Calculated properties

At the r2SCAN level, ScMgPt2 in Cmmm shows a hull distance of 40 meV atom⁻¹, a cohesive energy (E_coh) of 5.38 eV per atom, a DOS(EF) of 0.42 per eV per atom, a bare electronic specific heat coefficient γ of 3.96 mJ/(mol K²), a density ρ of 11.49 g/cm^3 and an energy of formation including the spin-orbit interaction of -1.071 eV per atom.
At the r2SCAN level, La2ScMg5 in I4/mmm shows a hull distance of 69 meV atom⁻¹, a cohesive energy (E_coh) of 2.62 eV per atom, a DOS(EF) of 0.85 per eV per atom, a bare electronic specific heat coefficient γ of 16.00 mJ/(mol K²) and a density ρ of 3.44 g/cm^3.
According to r2SCAN, YTaFe2 in P4/mmm has a hull distance of 213 meV atom⁻¹, a cohesive energy (E_coh) of 5.20 eV per atom, a DOS(EF) of 0.88 per eV per atom, a bare electronic specific heat coefficient γ of 8.28 mJ/(mol K²), a density ρ of 8.94 g/cm^3 and an energy of formation including the spin-orbit interaction of 0.146 eV per atom.
At the r2SCAN level, Pd4Cu3Te in Fmmm shows a hull distance of 62 meV atom⁻¹, a cohesive energy (E_coh) of 3.94 eV per atom, a DOS(EF) of 0.41 per eV per atom, a bare electronic specific heat coefficient γ of 7.76 mJ/(mol K²), a density ρ of 10.61 g/cm^3 and an energy of formation including the spin-orbit interaction of -0.139 eV per atom.
At the r2SCAN level, Sc5HfIn3 in P6_3/mcm shows a hull distance of 17 meV atom⁻¹, a cohesive energy (E_coh) of 4.17 eV per atom, a DOS(EF) of 0.69 per eV per atom, a bare electronic specific heat coefficient γ of 14.67 mJ/(mol K²), a density ρ of 6.07 g/cm^3 and an energy of formation including the spin-orbit interaction of -0.427 eV per atom.
At the r2SCAN level, Ba3CaH7 in Cmcm shows a hull distance of 53 meV atom⁻¹, a cohesive energy (E_coh) of 2.80 eV per atom, a DOS(EF) of 0.29 per eV per atom, a bare electronic specific heat coefficient γ of 7.5 mJ/(mol K²) and a density ρ of 3.39 g/cm^3.
According to r2SCAN, Ta2Zn3Al3 in Pmmm has a hull distance of 70 meV atom⁻¹, a cohesive energy (E_coh) of 4.10 eV per atom, a DOS(EF) of 0.31 per eV per atom, a bare electronic specific heat coefficient γ of 5.84 mJ/(mol K²), a density ρ of 8.80 g/cm^3 and an energy of formation including the spin-orbit interaction of -0.209 eV per atom.
According to r2SCAN, FePd9Al2 in P4/mmm has a hull distance of 37 meV atom⁻¹, a cohesive energy (E_coh) of 4.51 eV per atom, a DOS(EF) of 0.69 per eV per atom, a bare electronic specific heat coefficient γ of 19.6 mJ/(mol K²) and a density ρ of 10.21 g/cm^3.
According to r2SCAN, Mg3Rh3Bi in R-3m has a hull distance of 41 meV atom⁻¹, a cohesive energy (E_coh) of 3.81 eV per atom, a DOS(EF) of 0.49 per eV per atom, a bare electronic specific heat coefficient γ of 8.12 mJ/(mol K²), a density ρ of 7.92 g/cm^3 and an energy of formation including the spin-orbit interaction of -0.398 eV per atom.
At the r2SCAN level, Fe4Rh3Pd in P4/mmm shows a hull distance of 45 meV atom⁻¹, a cohesive energy (E_coh) of 5.06 eV per atom, a DOS(EF) of 0.73 per eV per atom, a bare electronic specific heat coefficient γ of 13.68 mJ/(mol K²) and a density ρ of 9.79 g/cm^3.
At the r2SCAN level, NaSrPt6B2 in P6/mmm shows a hull distance of 19 meV atom⁻¹, a cohesive energy (E_coh) of 5.55 eV per atom, a DOS(EF) of 0.27 per eV per atom, a bare electronic specific heat coefficient γ of 6.4 mJ/(mol K²), a density ρ of 14.08 g/cm^3 and an energy of formation including the spin-orbit interaction of -0.583 eV per atom.
At the r2SCAN level, CaLaY2 in R-3m shows a hull distance of 84 meV atom⁻¹, a cohesive energy (E_coh) of 3.48 eV per atom, a DOS(EF) of 1.31 per eV per atom, a bare electronic specific heat coefficient γ of 12.36 mJ/(mol K²) and a density ρ of 4.09 g/cm^3.